Calculated properties

Q: What does r2SCAN+rVV10 give for the (001) surface of LiPtSbS3 (P212121)?
A: The surface formation energy is 0.47 J/m^2.

Task: estimate the r²SCAN result for the (21-30) surface of NbCoRu (P63/mmc).
Answer: surface formation energy 2.62 J/m^2

Task: estimate the r²SCAN result for the (110) surface of LaPt (Fm-3m) (16.8 Å thick layer).
Answer: surface formation energy 1.08 J/m^2

Task: estimate the PET-OMat-S (machine-learned potential) result for the (111) surface of antifluorite Mg2Ge (14.7 Å thick layer).
Answer: surface formation energy 0.56 J/m^2